Computed values

Cs2AlHF4 (space group Pnma) by r2SCAN meta-GGA → cell volume V 562.2 Å³, number of formula units Z 4
AlAu2 (space group I41/amd) by r2SCAN meta-GGA → cell volume V 206.9 Å³, number of formula units Z 4, volume per atom 17.24 Å³
GaAlZn2Au4La2 (space group C222) by r2SCAN+SOC → cell volume V (20 atoms) 416.8 Å³, volume per atom 20.84 Å³
Ga2NSb (space group P-4m2) by DFT-LDA → cell volume V 72.32 Å³, number of atoms in the cell 4
Al8Fe4Lu (space group I4/mmm) by r2SCAN meta-GGA → cell volume V (26 atoms) 373.4 Å³
Ba7Ca8NiO32 (space group P1) by PBE0 → cell volume V (48 atoms) 711.8 Å³
SnSiGe2 (space group Pmm2) by r2SCAN meta-GGA → cell volume V (4 atoms) 99.64 Å³
NpCsF5 (space group C2/c) by r2SCAN meta-GGA → cell volume V (Z = 4) 764.1 Å³
BeFeCrO4 (space group Pnma) by r2SCAN meta-GGA → cell volume V (Z = 4) 257.0 Å³
Pb7Si (space group P-43m) by rSCAN → cell volume V 312.0 Å³, number of atoms in the cell 8, volume per atom 39.00 Å³
CuYSi (space group P4/nmm) by r2SCAN meta-GGA → cell volume V 110.0 Å³, number of atoms in the cell 6
rutile-type WO2 by GGA-PBEsol → cell volume V (6 atoms) 66.08 Å³
HfPd4Sn3 (space group R-3m) by WC → cell volume V (hexagonal axes, Z = 3) 436.0 Å³
Ta3SbO10 (space group Amm2) by PET-OMat-S (machine-learned potential) → cell volume V 490.5 Å³, number of atoms in the cell 28, volume per atom 17.52 Å³
Cs2Se3S2 (space group Cm) by r2SCAN+rVV10 → cell volume V (14 atoms) 447.0 Å³, volume per atom 31.93 Å³
Ir2Ba4O9 (space group P-62m) by r2SCAN meta-GGA → cell volume V 751.5 Å³, number of atoms in the cell 45
Ni4PdPtMn2 (space group Pmmm) by GGA-PBE → cell volume V 101.3 Å³, number of atoms in the cell 8
C22H12MnO8 (space group P-1) by r2SCAN+rVV10 → cell volume V 411.9 Å³, number of formula units Z 1
Sn2Mn2Yb (space group I4/mmm) by r2SCAN meta-GGA (remark: not the ground state; doubtful) → cell volume V (Z = 2) 234.1 Å³, volume per atom 23.41 Å³
PtBaRa2Te2 (space group P-3m1) by r2SCAN meta-GGA → cell volume V 252.8 Å³, number of formula units Z 1
In2YN3 (space group Cmcm) by r2SCAN meta-GGA → cell volume V (24 atoms) 372.9 Å³
GeW2S6 (space group P-1) by r2SCAN+rVV10 → cell volume V (Z = 8) 1608 Å³
CdLuKF6 (space group P-6) by r2SCAN meta-GGA → cell volume V 113.5 Å³, number of atoms in the cell 9
ScLiNa2Sb2 (space group P-4m2) by r2SCAN meta-GGA → cell volume V 162.5 Å³, number of atoms in the cell 6
MnTl2SiTe4 (space group I-42m) by r2SCAN meta-GGA → cell volume V 511.3 Å³, number of formula units Z 2
CuTlO (space group P41) by r2SCAN+U → cell volume V 240.1 Å³, number of formula units Z 4
Be2HfB10 (space group Cmce) by r2SCAN meta-GGA → cell volume V 431.6 Å³, number of formula units Z 4
InHf2N (space group R3m) by vdW-DF2 → cell volume V (hexagonal axes, 12 atoms) 216.0 Å³
InP by vdW-DF-cx → cell volume V (Z = 4) 204.7 Å³
Bi3Y4PS4 (space group I-42m) by r2SCAN meta-GGA → cell volume V 574.9 Å³, number of atoms in the cell 24
ZrTa2B6 (space group P63/mmc) by r2SCAN meta-GGA → cell volume V (18 atoms) 170.1 Å³, volume per atom 9.450 Å³
Mg3N2 (space group I4/mmm) by r2SCAN meta-GGA → cell volume V 166.3 Å³, number of formula units Z 2